Calculated properties

Formula	Space group	Functional	Theoretical Eg [eV]
potassium plutonium oxide K₄PuO₄	P1̄, No. 2	HSE06	0.00
Bi₂NPSr₆	P2₁/c, No. 14	HSE06	1.06
intermetallic Pd₂GaBi	Pmmn, No. 59	HSE06	0.00
Al₃As₅B₂	R3m, No. 160	r²SCANh	1.28